Computed values

* Sc$_{6}$Ni$_{2}$In [Immm, No. 71]: DFT-r2SCAN cell volume V (36 atoms) 737.6 Å³, volume per atom 20.49 Å³
* jeppeite (potassium hexatitanate): DFT-PBE unit cell volume 547.3 Å³, number of formula units Z 2
* Ta2VSe2S4 [Cm]: r2SCAN+rVV10 unit cell volume (18 atoms) 363.4 Å³
* chalcopyrite cadmium tin phosphide [I$\bar{4}$2d, No. 122]: revPBE+D3 unit cell volume (16 atoms) 397.4 Å³, volume per atom 24.84 Å³
* Hg$_{4}$SSe$_{3}$ [Amm2, No. 38]: DFT-PBEsol cell volume (16 atoms) 449.5 Å³
* W$_{4}$SeTe$_{7}$ [P3m1, No. 156]: rev-vdW-DF2 unit cell volume 297.7 Å³, number of formula units Z 1
* K$_{6}$PdAs$_{2}$ [R$\bar{3}$m, No. 166]: r2SCAN+rVV10 conventional cell volume (hexagonal axes, Z = 3) 847.8 Å³
* GaGe$_{3}$N$_{5}$ [Pm, No. 6]: DFT-r2SCAN cell volume V (72 atoms) 874.1 Å³
* FeNbS5 [P21/m]: r2SCAN+rVV10 cell volume (14 atoms) 266.6 Å³
* KBiZr$_{2}$O$_{6}$ [P4mm, No. 99]: DFT-r2SCAN volume of the conventional unit cell 146.2 Å³, number of atoms in the cell 10
* RuNi$_{3}$Si$_{2}$ [P$\bar{6}$m2, No. 187]: PET-OMat-S (machine-learned potential) unit cell volume 70.40 Å³, number of formula units Z 1
* Zr$_{5}$Si$_{4}$ [R$\bar{3}$m, No. 166]: DFT-PBEsol volume of the conventional unit cell (hexagonal axes) 530.0 Å³, number of formula units Z 3, volume per atom 19.63 Å³